First-principles data

* NpSbTe$_{4}$ (space group C2/m, monoclinic), 121Sb Mössbauer spectrum: r²SCAN+rVV10 Sb IS vs. InSb -4.10 mm/s, Sb quadrupole interaction eQV_zz -2.25 mm/s, main component V$_{zz}$ of the EFG tensor at Sb 5.12 ×10²¹ V/m², EFG asymmetry (Sb) 0.13
* Na2Mg2SbP (space group P4mm), 1 + 1 superlattice: PET-OMat-S (machine-learned potential) bulk modulus 31 GPa
* ordered Cs$_{0.5}$Na$_{0.5}$MgSb$_{0.75}$As$_{0.25}$ (space group I4mm, tetragonal): HSE06 bulk modulus 18 GPa
* Ag$_{2}$SbSeS$_{2}$ (space group Cmc2$_{1}$, orthorhombic): r²SCAN+rVV10 Ag 4d partial density of states at the Fermi level per eV per Ag atom 0.13, Sb 5s partial density of states at the Fermi level per eV per Sb atom 0.31, Sb 5p partial density of states at the Fermi level per eV per Sb atom 0.23, Se 4p partial density of states at the Fermi level per eV per Se atom 0.72, S 3p partial density of states at the Fermi level per eV per S atom 0.38
* K(NH$_{3}$)$_{2}$I (space group C2/c, monoclinic): r²SCAN with spin–orbit coupling valence-band spin splitting Δ$_{v}$ 0.00 meV, VB spin-splitting coefficient α 0.00 eV Å, energy separation of the spin-split conduction bands 0.00 meV, CB spin-splitting coefficient α 0.00 eV Å
* TbRhSn (space group P-62m, hexagonal): r2SCAN d$_{NN}$(Rh–Sn) 2.75 Å, d$_{NN}$(Tb–Rh) 2.99 Å
* CuAuZn5 (space group Imma): r2SCAN plasma frequency 6.63 eV, Fermi velocity v$_{F}$ (rms) 11.0 ×10⁵ m/s, bulk resistivity × electron mean free path 12.8 ×10⁻¹⁶ Ω m², minimum plasma frequency 5.76 eV, ω$_{p}$,max 7.04 eV, resistivity–mean free path product along the best axis 11.5 ×10⁻¹⁶ Ω m²
* Lu$_{3}$TaO$_{7}$ (space group P-1, triclinic), p-type conduction: HSE06 with spin–orbit coupling S (300 K, doping 1e+18 cm⁻³) 637 μV K⁻¹, S (300 K, doping 1e+19 cm⁻³) 440 μV K⁻¹, S (300 K, doping 1e+20 cm⁻³) 252 μV K⁻¹, S (300 K, doping 1e+21 cm⁻³) 97 μV K⁻¹
* SrRhGeH (space group P4/mmm, tetragonal): r2SCAN crystallographic density D$_{x}$ 5.98 g/cc, E$_{hull}$ (compound itself excluded from the hull) 13 meV/atom, atomisation energy per atom 4.13 eV atom⁻¹, Fermi-level density of states 0.18 per eV per atom
* CaLaBiO (space group P4/nmm): r²SCAN+rVV10 average volume of calcium atoms by Bader partitioning 15.4 Å3, average volume of lanthanum atoms by Bader partitioning 20.4 Å3, average volume of bismuth atoms by Bader partitioning 52.5 Å3, average volume of oxygen atoms by Bader partitioning 13.4 Å3
* InGaP$_{2}$(112) [P-4m2] [zincblende (110)]/HoAuSn(110) [F-43m] junction: r²SCAN+rVV10 interface separation energy 1.55 J/m2, minimum atom–atom distance between film and substrate 2.55 Å, interface dipole 0.60 eV
* tetragonal rutile stannic oxide, Sb$_{Sn}$-Sb$_{Sn}$: PBE0 E$_{b}$ for Sb$_{Sn}^{+}$ + Sb$_{Sn}^{+}$ -> (Sb$_{Sn}$–Sb$_{Sn}$)$^{2+}$ (positive means attraction) -0.37 eV
* CsYCdBr$_{6}$ (space group P312, trigonal): r²SCAN+rVV10 energy separation ΔE to the next valence band 0.00 eV
* C$_{12}$H$_{12}$S$_{4}$ (space group P2$_{1}$/c, monoclinic), at 1 GPa: TASK hole effective mass (harmonic mean over directions) 0.808 m_0
* DySCl (space group P2$_{1}$/c, monoclinic): r2SCAN (remark: without LO-TO splitting) highest-frequency Γ mode without LO–TO splitting 338 1/cm
* Zr$_{7}$Au (space group P4/mmm, tetragonal), on the lattice of Nb7Au: PBEsol phonon-limited in-plane resistivity ρ$_{ab}$ at room temperature 38.54 μΩ·cm, c-axis resistivity due to electron-phonon scattering at room temperature 33.45 μΩ·cm, electron-phonon interaction constant lambda 0.901, 300 K electron mean free path 2.545 nm
* titanium triselenide (TiSe$_{3}$) (space group P2$_{1}$/m, monoclinic), (100)-oriented surface, terminated by Se over Ti: r²SCAN+rVV10 displacement of surface selenium atoms away from the middle of the slab 0.01 Å
* Nb$_{3}$Fe$_{20}$B$_{6}$ (space group Fm-3m, cubic): r2SCAN magnetic moment per atom 1.5 μB/atom
* MgGa$_{2}$Br$_{8}$ (space group C2/m, monoclinic): r²SCAN+rVV10 Ga quadrupolar coupling magnitude 16.3 MHz, highest-frequency Ga NQR line 8.67 MHz
* LiBiSe$_{2}$ (space group R-3m, rhombohedral), (0001)-oriented surface: r²SCAN+rVV10 (remark: may be polar) surface energy 0.8 J/m2
* La6CuPdAl6Si4 (space group P-62m): PBEsol heat of formation -0.6 eV atom⁻¹
* thallium arsenic selenide (Tl$_{3}$AsSe$_{3}$) (space group R3m, rhombohedral), at 0.5 GPa: HSE03 calculated minimum direct band gap 1.109 eV [experiment: Tl3AsSe3 (R3m) at ambient pressure: band gap = 1.3 eV]
* Na2Pb3US6 (space group C2/m, #12): r²SCAN+rVV10 magnetic moment per atom 0.0 μB/atom
* ScAu2In (space group P4/mmm): r2SCAN L* 79, CIE 1976 a* coordinate 2, CIELAB b* (+ yellow, − blue) 4, CIELAB chroma C* 5
* KBS$_{2}$O$_{8}$ (space group P4/ncc, tetragonal): HSE06 calculated energy gap 8.5 eV
* Ba$_{4}$PdAu (space group P4/mmm, tetragonal): r2SCAN unscreened free-electron (Drude) plasma energy 2.68 eV, lowest plasmon excitation energy 8.08 eV, −ε$_{1}$/ε$_{2}$ at 633 nm 1.1, total solar absorptance of an opaque surface 45 %, T$_{vis}$ of a 10 nm film 73 %, width of the energy range where the principal components of Re ε differ in sign 0.00 eV
* ordered KIn$_{0.5}$Ga$_{0.5}$Sb (space group Cm, monoclinic): PET-MAD-S 1.6 (machine-learned potential) average volume per atom 34 Å3/atom
* strontium selenite (SrSeO$_{3}$) (space group P2$_{1}$/m, monoclinic), Li$_{Sr}$ center: HSE06 (remark: further charges may be stable) E(0/−) - E$_{VBM}$ 0.70 eV, E$_{CBM}$ - E(0/−) 4.45 eV
* La$_{3}$NiO$_{4}$ (space group Cmmm, orthorhombic): r2SCAN crystallographic density D$_{x}$ 5.44 g/cc, E$_{hull}$ (compound itself excluded from the hull) 215 meV/atom, atomisation energy per atom 6.37 eV atom⁻¹, Fermi-level density of states 0.12 per eV per atom
* Ca$_{3}$Co(SeO$_{3}$)$_{4}$ (space group I4$_{1}$/a, tetragonal): r²SCAN+U shear modulus μ 14.9 GPa, Young's modulus E 40.8 GPa, Poisson's ratio 0.37, crystallographic density D$_{x}$ 3.51 g/cc, bulk modulus −V(∂P/∂V) 51.1 GPa, elastic anisotropy index Aᵁ 0.95
* Hf$_{6}$NO (space group R-3, rhombohedral), at 1.5 GPa: r2SCAN (V − V$_{0}$)/V$_{0}$ -0.922 %
* Cs$_{3}$SO$_{4}$F (space group P-43m, cubic): SevenNet-l3i5 (machine-learned potential) average volume per atom 24 Å3/atom